{"formula": "monoclinic Sc2Ni3Sn2", "sg": "No. 8", "xc": "PBEsol+DMFT", "Sommerfeld coefficient γ [mJ/(mol K²)]": 17.444}
{"formula": "L12 Ni3Ge", "sg": "Pm-3m", "case": "at 9 GPa", "xc": "PBEsol+DMFT", "Sommerfeld coefficient γ [mJ/(mol K²)]": 7.160}